Simulation summary

r²SCAN gives Zr2PdCu (#123) a total magnetic moment per atom of 0.00 Bohr magnetons per atom.
r2SCAN+U predicts that TiV3O8 (Cc) has a total magnetic moment per atom of 0.25 Bohr magnetons per atom.
r²SCAN gives Sc4CoNi2Pt (#166) a total magnetic moment per atom of 0.00 Bohr magnetons per atom.
r²SCAN gives Li2MnAlS4 (P2/m) a total magnetic moment per atom of 0.00 Bohr magnetons per atom.